At the r2SCAN, with a whole hole level, Ca4(O2)F6 (#65) (element: O, hole: whole) shows a first inflection of the O K edge with a whole hole of 530.5 eV, a first peak of the O K edge with a whole hole of 530.8 eV, a cross-section at the first peak of the O K edge with a whole hole of 3.295 Mb and a tallest peak of the O K edge with a whole hole of 530.8 eV.

According to r2SCAN, NbMoPt6 (#25) has a colour CIELAB (L*) of 82, a colour CIELAB (a*) of -1, a colour CIELAB (b*) of -2 and a colour CIELAB (C*) of 2.

At the r2SCAN+rVV10 level, a-InGeSbSe (atomic ratio In:Ge:Sb:Se = 20:6:21:53) (remark: a learned potential made the glass; this method failed its lab check; its conductivities tend to be low) shows a Allen-Feldman thermal conductivity at 300 K of 0.205 W/(m K) and a thermal diffusivity at 300 K of 0.148 mm²/s.

According to r2SCAN with spin–orbit coupling, Ba2Ca2Sb2O (#139) (remark: The undoped crystal's own electrons and holes change the coefficient by 10 μV/K or more up to 10¹⁸ per cm³ at 600 K and up to 10¹⁹ at 900 K, and the second set's often at heavier doping and lower temperature too. Those values hang on the gap, and on giving electrons and holes the same relaxation time. r2SCAN usually makes a gap too narrow. HSE06 gives these bands a gap of 0.72 eV) has a undoped conductivity over relaxation time (300 K) of 5.3e-05 ×10¹⁸ per Ω m s, a undoped conductivity over relaxation time (600 K) of 0.021 ×10¹⁸ per Ω m s and a undoped conductivity over relaxation time (900 K) of 0.19 ×10¹⁸ per Ω m s.

At the r2SCAN+U+rVV10 shifted to the HSE06 gap level, MnFe2Br8 (#12) shows a refractive index at long wavelengths of 2.03, an electronic permittivity of 4.12, a refractive index at 589 nm of 2.21, a birefringence at long wavelengths of 0.157, a birefringence at 589 nm of 0.241 and an onset of direct absorption at 1 per μm of 2.60 eV.

At the r2SCAN+rVV10 level, a film of SmRh(111) on BaCu2Se2(001) shows a shortest distance across of 2.51 Å and an interface dipole of -1.68 eV.

At the r2SCAN level, Y3IrSi2 (Pnma) shows a states at Fermi level with spin-orbit coupling of 0.51 per eV per atom and a cohesive energy with spin-orbit coupling of 5.58 eV/atom.

According to r2SCAN+rVV10, C24H30N4NiO2 (#2) has an energy above hull of 182 meV/atom, a cohesive energy of 4.76 eV/atom and a density of 1.42 g/cm³.